DFT results

## GeTe<sub>3</sub>Y<sub>4</sub> (Cmmm)
r2SCAN+rVV10 results
energy above hull (E<sub>hull</sub>): 4 meV per atom
atomization energy per atom: 5.16 eV atom⁻¹
electronic DOS g(E<sub>F</sub>): 0.37 per eV per atom
band value of the electronic specific heat coefficient: 6.96 mJ/(mol K²)
theoretical density: 5.97 g/cm3
heat of formation with spin-orbit effects included: -1.533 eV atom⁻¹

## Hf-Ru-In compound Hf<sub>6</sub>RuIn<sub>2</sub> (P-62m)
r2SCAN results
energy above hull (E<sub>hull</sub>): 48 meV per atom
atomization energy per atom: 5.77 eV atom⁻¹
electronic DOS g(E<sub>F</sub>): 1.00 per eV per atom
band value of the electronic specific heat coefficient: 21.24 mJ/(mol K²)
theoretical density: 12.18 g/cm3
heat of formation with spin-orbit effects included: -0.305 eV atom⁻¹

## scandium bismuth arsenide Sc<sub>3</sub>Bi<sub>2</sub>As (Fddd)
r2SCAN+rVV10 results
energy above hull (E<sub>hull</sub>): 33 meV per atom
atomization energy per atom: 4.55 eV atom⁻¹
electronic DOS g(E<sub>F</sub>): 0.16 per eV per atom
band value of the electronic specific heat coefficient: 2.28 mJ/(mol K²)
theoretical density: 7.10 g/cm3
heat of formation with spin-orbit effects included: -1.071 eV atom⁻¹

## CaPdAs2 (Cmcm)
r2SCAN results
energy above hull (E<sub>hull</sub>): 70 meV per atom
atomization energy per atom: 3.77 eV atom⁻¹
electronic DOS g(E<sub>F</sub>): 0.33 per eV per atom
band value of the electronic specific heat coefficient: 3.12 mJ/(mol K²)
theoretical density: 5.90 g/cm3

## Ga4Al2Sn (P-1)
r2SCAN results
energy above hull (E<sub>hull</sub>): 145 meV per atom
atomization energy per atom: 2.97 eV atom⁻¹
electronic DOS g(E<sub>F</sub>): 0.37 per eV per atom
band value of the electronic specific heat coefficient: 6.16 mJ/(mol K²)
theoretical density: 5.68 g/cm3
heat of formation with spin-orbit effects included: 0.147 eV atom⁻¹

## barium palladium arsenide Ba<sub>2</sub>PdAs<sub>3</sub> (Fmmm)
r2SCAN+rVV10 results
energy above hull (E<sub>hull</sub>): 67 meV per atom
atomization energy per atom: 4.02 eV atom⁻¹
electronic DOS g(E<sub>F</sub>): 0.45 per eV per atom
band value of the electronic specific heat coefficient: 6.36 mJ/(mol K²)
theoretical density: 6.22 g/cm3

## rhodium iridium boride RhIr<sub>2</sub>B<sub>2</sub> (P2<sub>1</sub>/m)
r2SCAN results
energy above hull (E<sub>hull</sub>): 91 meV per atom
atomization energy per atom: 6.62 eV atom⁻¹
electronic DOS g(E<sub>F</sub>): 0.52 per eV per atom
band value of the electronic specific heat coefficient: 6.10 mJ/(mol K²)
theoretical density: 14.81 g/cm3
heat of formation with spin-orbit effects included: -0.185 eV atom⁻¹

## As<sub>2</sub>GeSc<sub>6</sub>Se<sub>3</sub> (C2/m)
r2SCAN results
energy above hull (E<sub>hull</sub>): 2 meV per atom
atomization energy per atom: 5.11 eV atom⁻¹
electronic DOS g(E<sub>F</sub>): 0.32 per eV per atom
band value of the electronic specific heat coefficient: 9.1 mJ/(mol K²)
theoretical density: 4.89 g/cm3

## praseodymium nickel antimonide PrNi<sub>2</sub>Sb<sub>2</sub> (I4/mmm)
r2SCAN results
remark: 4f levels left out
energy above hull (E<sub>hull</sub>): 40 meV per atom
electronic DOS g(E<sub>F</sub>): 0.36 per eV per atom
band value of the electronic specific heat coefficient: 4.20 mJ/(mol K²)
theoretical density: 8.23 g/cm3
heat of formation with spin-orbit effects included: -0.643 eV atom⁻¹

## Ca-Sc-Pd-Ga compound Ca<sub>2</sub>ScPd<sub>4</sub>Ga<sub>3</sub> (P-4m2)
r2SCAN results
energy above hull (E<sub>hull</sub>): 41 meV per atom
atomization energy per atom: 4.10 eV atom⁻¹
electronic DOS g(E<sub>F</sub>): 0.53 per eV per atom
band value of the electronic specific heat coefficient: 12.5 mJ/(mol K²)
theoretical density: 6.51 g/cm3

## Fe2PtCu (Cmmm)
r2SCAN results
energy above hull (E<sub>hull</sub>): 66 meV per atom
atomization energy per atom: 4.85 eV atom⁻¹
electronic DOS g(E<sub>F</sub>): 0.50 per eV per atom
band value of the electronic specific heat coefficient: 4.76 mJ/(mol K²)
theoretical density: 11.84 g/cm3
heat of formation with spin-orbit effects included: -0.123 eV atom⁻¹

## Sc-Zr-Zn compound ScZr<sub>2</sub>Zn<sub>6</sub> (P6/mmm)
r2SCAN results
energy above hull (E<sub>hull</sub>): 17 meV per atom
atomization energy per atom: 3.06 eV atom⁻¹
electronic DOS g(E<sub>F</sub>): 0.56 per eV per atom
band value of the electronic specific heat coefficient: 11.79 mJ/(mol K²)
theoretical density: 6.71 g/cm3

## yttrium gold telluride YAuTe<sub>2</sub> (Amm2)
r2SCAN+rVV10 results
energy above hull (E<sub>hull</sub>): 43 meV per atom
atomization energy per atom: 4.32 eV atom⁻¹
electronic DOS g(E<sub>F</sub>): 0.18 per eV per atom
band value of the electronic specific heat coefficient: 1.64 mJ/(mol K²)
theoretical density: 8.33 g/cm3
heat of formation with spin-orbit effects included: -1.020 eV atom⁻¹

## Co-Pd-Zn compound CoPdZn<sub>2</sub> (P4/mmm)
r2SCAN results
energy above hull (E<sub>hull</sub>): 88 meV per atom
atomization energy per atom: 3.19 eV atom⁻¹
electronic DOS g(E<sub>F</sub>): 0.24 per eV per atom
band value of the electronic specific heat coefficient: 2.28 mJ/(mol K²)
theoretical density: 9.30 g/cm3

## Gd-Ni-Sn compound Gd<sub>3</sub>Ni<sub>8</sub>Sn<sub>4</sub> (P6<sub>3</sub>mc)
r2SCAN results
energy above hull (E<sub>hull</sub>): 3 meV per atom
atomization energy per atom: 4.60 eV atom⁻¹
electronic DOS g(E<sub>F</sub>): 0.85 per eV per atom
band value of the electronic specific heat coefficient: 30.0 mJ/(mol K²)
theoretical density: 9.28 g/cm3
heat of formation with spin-orbit effects included: -0.443 eV atom⁻¹

## CaAu2Zn2In (P-3m1)
r2SCAN results
energy above hull (E<sub>hull</sub>): 42 meV per atom
atomization energy per atom: 2.84 eV atom⁻¹
electronic DOS g(E<sub>F</sub>): 0.32 per eV per atom
band value of the electronic specific heat coefficient: 4.50 mJ/(mol K²)
theoretical density: 9.39 g/cm3
heat of formation with spin-orbit effects included: -0.477 eV atom⁻¹

## Ni-Ga compound NiGa<sub>4</sub> (Im-3m)
r2SCAN results
energy above hull (E<sub>hull</sub>): 119 meV per atom
atomization energy per atom: 3.31 eV atom⁻¹
electronic DOS g(E<sub>F</sub>): 0.45 per eV per atom
band value of the electronic specific heat coefficient: 5.30 mJ/(mol K²)
theoretical density: 6.64 g/cm3

## Y-Cu-Ga compound YCu<sub>2</sub>Ga<sub>3</sub> (P6/mmm)
r2SCAN results
energy above hull (E<sub>hull</sub>): 48 meV per atom
atomization energy per atom: 3.83 eV atom⁻¹
electronic DOS g(E<sub>F</sub>): 0.25 per eV per atom
band value of the electronic specific heat coefficient: 3.54 mJ/(mol K²)
theoretical density: 7.29 g/cm3

## copper magnesium oxide CuMg<sub>7</sub>O<sub>8</sub> (P4/mmm)
r2SCAN results
energy above hull (E<sub>hull</sub>): 22 meV per atom
atomization energy per atom: 5.09 eV atom⁻¹
electronic DOS g(E<sub>F</sub>): 0.07 per eV per atom
band value of the electronic specific heat coefficient: 2.6 mJ/(mol K²)
theoretical density: 4.04 g/cm3

## lanthanum rhodium gold arsenide La<sub>2</sub>Rh<sub>3</sub>AuAs<sub>4</sub> (P-4m2)
r2SCAN results
energy above hull (E<sub>hull</sub>): 50 meV per atom
atomization energy per atom: 4.88 eV atom⁻¹
electronic DOS g(E<sub>F</sub>): 0.48 per eV per atom
band value of the electronic specific heat coefficient: 11.3 mJ/(mol K²)
theoretical density: 9.34 g/cm3
heat of formation with spin-orbit effects included: -0.971 eV atom⁻¹

## Sr-Mg-Sn compound SrMg<sub>2</sub>Sn<sub>2</sub> (P4/nmm)
r2SCAN results
energy above hull (E<sub>hull</sub>): 0.0 meV per atom
atomization energy per atom: 2.85 eV atom⁻¹
electronic DOS g(E<sub>F</sub>): 0.18 per eV per atom
band value of the electronic specific heat coefficient: 2.15 mJ/(mol K²)
theoretical density: 4.42 g/cm3
heat of formation with spin-orbit effects included: -0.503 eV atom⁻¹

## Pt₁₄FeCr (P4/mmm)
r2SCAN results
energy above hull (E<sub>hull</sub>): 16 meV per atom
atomization energy per atom: 5.65 eV atom⁻¹
electronic DOS g(E<sub>F</sub>): 1.20 per eV per atom
band value of the electronic specific heat coefficient: 45.1 mJ/(mol K²)
theoretical density: 19.63 g/cm3
heat of formation with spin-orbit effects included: -0.157 eV atom⁻¹

## Ca-Pd-Sn-Bi compound Ca<sub>3</sub>PdSn<sub>3</sub>Bi<sub>2</sub> (P-62m)
r2SCAN+rVV10 results
energy above hull (E<sub>hull</sub>): 57 meV per atom
atomization energy per atom: 3.63 eV atom⁻¹
electronic DOS g(E<sub>F</sub>): 0.42 per eV per atom
band value of the electronic specific heat coefficient: 8.82 mJ/(mol K²)
theoretical density: 6.73 g/cm3
heat of formation with spin-orbit effects included: -0.673 eV atom⁻¹

## La-Cr-Al compound LaCr<sub>4</sub>Al<sub>8</sub> (I4/mmm)
r2SCAN results
energy above hull (E<sub>hull</sub>): 9 meV per atom
atomization energy per atom: 3.88 eV atom⁻¹
electronic DOS g(E<sub>F</sub>): 0.27 per eV per atom
band value of the electronic specific heat coefficient: 8.2 mJ/(mol K²)
theoretical density: 4.27 g/cm3